| crystal | symmetry | case | functional | remark | result |
|---|---|---|---|---|---|
| U2Ni2In | P4/mbm | - | r2SCAN meta-GGA | - | net magnetization 0.8 μB per atom |
| Cd3NpO6 | #148 | - | HSE06 hybrid DFT | - | theoretical smallest direct band-gap energy Eg,dir 3.76 eV |
| Rb3LiNp3S8 | R-3m | - | r2SCAN+rVV10 | - | electron effective mass in the ab plane 4.3 m0; electron effective mass along c 47 m0 |
| CrAu4Mg3 | #139 | - | PBEsol+DMFT | not the ground state | highest long-lived on-site d-electron moment in the paramagnetic (PM) phase 4.284 μ_B; max. instantaneous d moment 4.369 μ_B |
| YHf3TiRu5 | #160 | - | r2SCAN meta-GGA | - | atomic volume 17 Å³ per atom |
| Sr2AuIn6 | #164 | - | r2SCAN meta-GGA | - | magnitude of the In quadrupole coupling constant 118 MHz; maximum indium nuclear quadrupole resonance (NQR) frequency 18.2 MHz |
| (001) MgCu4P2 surface | #136 | film 7.4 angstroms in thickness | HSE06 hybrid DFT | doubtful | work function Φ 5.4 eV |
| BiV3O6 | #14 | - | r2SCAN+U+rVV10 | - | maximum atomic magnetic moment μ_max 1.53 μ_B; E(lowest non-FM order) − E(FM) -19 meV per magnetic atom |